Calculated properties

Within r2SCAN+rVV10 with HSE06 band edges, a Sᵢ center in La₄Bi₂S₉ (Pnma) (remark: further charges may be stable) is found to have a (0/2-) defect level above the top of the valence band of 1.69 eV and a (0/2-) defect level below the bottom of the conduction band of 0.02 eV.
SrCaGe (Pnma) (temperature: 300) was studied in r2SCAN, where its lattice thermal conductivity along [001] at room temperature obtained by solving the BTE with r2SCAN force constants equals 1.85 W m-1 K-1.
Within rev-vdW-DF2, HfTe₄ (Ibam) is found to have a net magnetization of 0.00 μB per atom.
Ra(OH)Cl (Pnma) was studied in r2SCAN shifted to the HSE06 gap, where its long-wavelength refractive index equals 1.76, its clamped-ion dielectric permittivity ε(∞) equals 3.10, its refractive index n (λ = 589 nm) equals 1.78, its birefringence in the long-wavelength limit equals 0.006, its double refraction for 589 nm light equals 0.006 and its Abbe no. equals 52.
Y₈NiAl₃ (P6₃mc) was studied in r2SCAN, where its G equals 29.6 GPa, its Young's modulus E equals 75.4 GPa, its Poisson's ratio (μ) equals 0.27, its density equals 4.51 g/cm³, its bulk modulus −V(∂P/∂V) equals 55.0 GPa and its universal anisotropy index A^U equals 0.44.
CsLiTiCl6 (P312) was studied in r2SCAN+rVV10, where its average electron effective mass equals 11.00 mₑ.
Ir2AgB2 (I4/mmm) was studied in r2SCAN, where its 5d-projected electron count per Ir site in the occupied bands equals 7.9, its occupied Ir 5d band center relative to the Fermi level equals -3.52 eV, its 4d-projected electron count per Ag site in the occupied bands equals 9.8, its occupied Ag 4d band center relative to the Fermi level equals -4.60 eV, its 2p-projected electron count per B site in the occupied bands equals 2.3 and its occupied B 2p band center relative to the Fermi level equals -5.85 eV.
Within HSE06, Li₂RaGeSe₄ (I4̄2m) (biaxial ε_∥ = +1.6%, (001) plane) is found to have a lowest q = 0 optical phonon frequency ν_opt (minus sign if imaginary) of 56.00 1/cm.